Simulation summary

r2SCAN+rVV10 gives Ba3Cu2Zn2As4 [P-3m1] (300 K) a 50% quantile of the κ_L-weighted phonon frequency distribution of 43 cm⁻¹ and a 90% quantile of the κ_L-weighted phonon frequency distribution of 98 cm⁻¹.

r2SCAN meta-GGA gives TiMnFe2Ir2Al2 [I-4] (remark: doubtful: it includes the strain energy of another functional's geometry) a formation energy of -0.54 eV/atom.

r2SCAN meta-GGA predicts that NbIn [I4/mmm] has a minimum Nb–Nb interatomic distance of 2.80 Å and a nearest-neighbour Nb–In distance of 2.97 Å.

r2SCAN+U+rVV10 gives CoC2O4·2H2O [C2/c] (remark: without LO-TO splitting) an ω_max(Γ) of 3488 cm⁻¹.

r2SCAN meta-GGA predicts that ordered Ba0.5Ca0.5Si [Pmc21] has an unsigned quadrupole coupling constant (QCC) of Ca of 3.20 MHz and a highest pure quadrupole resonance frequency of calcium of 0.685 MHz.

r2SCAN meta-GGA gives the (001) surface of Mn3As [Cmcm] (ending in Mn3As over Mn3As) a vacuum work function of 4.36 eV.

r2SCAN meta-GGA predicts that CuAlW2O8 [P2/c] has an elastic stiffness C44 of 66.8 GPa, an elastic stiffness C55 of 93.7 GPa, an elastic stiffness C66 of 82.3 GPa, an elastic stiffness C15 of -5.8 GPa, an elastic stiffness C25 of -17.6 GPa and an elastic stiffness C35 of -15.8 GPa.

HSE06 hybrid DFT predicts that Cs2GaF5 [P4/mmm] has a calculated minimum direct band gap of 7.86 eV and a calculated band gap with SOC of 7.68 eV.

r2SCAN meta-GGA predicts that Ce2O2Se [P-3m1] has a basal-plane hole effective mass of 26 m_e.

r2SCAN meta-GGA gives Ba3MgGa2 [P21/c] an occupation n_5p per Ba atom of 6.0, a barycentre of the filled part of the Ba 5p band referenced to the Fermi energy of -14.19 eV, an occupation n_4s per Ga atom of 1.6, a barycentre of the filled part of the Ga 4s band referenced to the Fermi energy of -5.63 eV, an occupation n_4p per Ga atom of 3.3 and a barycentre of the filled part of the Ga 4p band referenced to the Fermi energy of -1.05 eV.

r2SCAN-L predicts that NbRh3 [Pm-3m] (under biaxial strain of +1.5% in the (110) plane) has a density of states within about 0.2 eV of the Fermi energy of 0.619 states/eV per atom, a mean magnitude of the group velocity on the Fermi surface of 4.867 10⁵ m/s, an E(ε) − E(0) of 10.20 meV per atom and a mean in-plane stress (negative in compression) of 7.428 GPa.

r2SCAN+U gives NaCrSi2O6 pyroxene an occupation n_3d per Cr atom of 4.0, an occupied Cr 3d band center relative to the valence band maximum of -2.17 eV, an occupation n_3p per Si atom of 0.9, an occupied Si 3p band center relative to the valence band maximum of -5.43 eV, an occupation n_2p per O atom of 5.2 and an occupied O 2p band center relative to the valence band maximum of -3.66 eV.